Calculated properties

| crystal | symmetry | system | functional | result |
|---|---|---|---|---|
| V2WO8 | Cm | vanadium-on-W antisite, in the growth that favours it most | r²SCAN with HSE06 band edges | charge-state -1 formation energy (EF at the VB maximum) 2.40 eV |
| Sc4ZnC2Sb | P-6m2 | - | DFT-r2SCAN | Vzz(Zn) -3.36 ×10²¹ V/m²; (Vxx − Vyy)/Vzz at the Zn site 0.00; magnitude of the Zn quadrupole coupling constant 9.92 MHz; highest NQR transition frequency for Zn 2.98 MHz; Vzz(C) 0.50 ×10²¹ V/m²; (Vxx − Vyy)/Vzz at the C site 0.00 |
| KCuAlF6 | Pnma | - | r²SCAN+U | volume per atom 13 Å3/atom |
| LaInTe2 | R3m | +1% uniaxial strain along [11-20] | vdW-DF | energy relative to the unstrained structure 0.437 meV per atom; uniaxial stress (tension positive) 0.295 GPa |
| K2Au3 | Immm | - | DFT-r2SCAN | calculated density 8.22 g/cm³; decomposition energy (negative if stable) -32 meV per atom; E_coh 2.76 eV atom⁻¹; electronic DOS g(EF) 0.21 per eV per atom |
| P42/mnm TaO2(100) on Pm-3m Sr3SnO(110) | - | - | r²SCAN+rVV10 | work of separation (WoS) 0.84 J/m^2; shortest interatomic distance across the interface 2.36 Å; work function difference (TaO2 minus Sr3SnO) 2.51 eV |
| YMg2Zn10 | Fmmm | - | DFT-r2SCAN | 400–700 nm absorption cross section per volume of a sphere in water in the small-particle limit 9.1 μm²/μm³; 700–1350 nm absorption cross section per volume of a sphere in water in the small-particle limit 3.0 μm²/μm³ |
| BaLaTe2 | P6_3/mmc | - | r²SCAN+rVV10 | spectral reflectance R(λ) at 450 nm 22 %; spectral reflectance R(λ) at 550 nm 13 %; spectral reflectance R(λ) at 633 nm 12 %; spectral reflectance R(λ) at 650 nm 11 % |
| zinc-blende AlSb(110)/rhombohedral GeTe(11-20) interface | - | - | r²SCAN+rVV10 with HSE06 band edges | conduction band discontinuity ΔEc (positive if higher in AlSb) 0.547 eV |
| LiHoO2 | P2_1/c | - | DFT-r2SCAN | volume per atom 13 Å3/atom |
| MnFe7N2 | I4/mmm | - | PBEsol+DMFT | maximum dynamically screened moment of a d shell in the paramagnetic state 2.900 μB; largest instantaneous d-electron local moment 3.254 μB |
| Sc2RuIr | Fm-3m | - | DFT-PBEsol | bulk modulus B0 173 GPa |
| B2AsP | P-4m2 | - | r²SCAN shifted to the HSE06 gap | long-wavelength refractive index 2.92; high-frequency relative permittivity 8.50; real part of the complex refractive index at 589 nm 3.07; Δn (long-wavelength limit) 0.012; double refraction for 589 nm light 0.009; photon energy at which the direct absorption coefficient reaches 1 μm⁻¹ 3.48 eV |
| WCrIr6 | P-6m2 | - | DFT-r2SCAN | wavelength of the dip in R(λ) 690 nm; R_min at the reflectivity dip 57 % |
| vertical HfS2/PbFI heterostructure of monolayers | - | - | r²SCAN+rVV10 | Eb 11.42 meV Å⁻²; vertical distance between the layers 3.532 Å; potential step due to the interface dipole 0.078 eV |
| TmRhB4 | Pbam | - | DFT-r2SCAN | interband imaginary permittivity ε″ at 0.5 eV 28; interband imaginary permittivity ε″ at 0.75 eV 23; interband imaginary permittivity ε″ at 1 eV 18; interband imaginary permittivity ε″ at 1.25 eV 18; interband imaginary permittivity ε″ at 1.5 eV 15; interband imaginary permittivity ε″ at 2 eV 14 |